DFT results

According to HSE06, kesterite-type copper zinc silicon sulfide has a theoretical band gap E_g of 3.0 eV. When Cu2ZnSiS4 (β) is measured, the optical gap is 3.2 eV (powder, approximate, edge from α/β mixture, diffuse reflectance).
At the PBEsol level, orthorhombic Nb₃MoIr₆Co₆ (Imm2, No. 44) shows a theoretical band gap E_g of 0.0 eV.